At the r2SCAN+rVV10 level, Y5Bi3 (Pnma) shows a N_4d(E_F) of Y in states/(eV·Y atom) of 0.59, a N_6s(E_F) of Bi in states/(eV·Bi atom) of 0.005 and a N_6p(E_F) of Bi in states/(eV·Bi atom) of 0.075.
According to r2SCAN+rVV10, CuGeTe4 (C2/m) has a N_3d(E_F) of Cu in states/(eV·Cu atom) of 0.21, a N_4s(E_F) of Ge in states/(eV·Ge atom) of 0.12, a N_4p(E_F) of Ge in states/(eV·Ge atom) of 0.17, a N_5s(E_F) of Te in states/(eV·Te atom) of 0.022 and a N_5p(E_F) of Te in states/(eV·Te atom) of 0.63.
According to LDA, Ag2BiAsSe4 (Imma) has an electronic density of states near the Fermi level (within about 0.4 eV) of 0.163 states/eV per atom.
At the PBEsol level, ordered In0.4Al0.6N (R3m, No. 160) shows a wavenumber of the lowest-lying optical phonon at the Brillouin zone centre (negative if imaginary) of 61.08 1/cm, a κ_l,avg (300 K) of 69.09 W/(m·K), a κ_L perpendicular to c at 300 K of 86.97 W/(m·K) and an isotopically pure lattice thermal conductivity κ_pure at 300 K, averaged over x, y and z of 69.57 W/(m·K).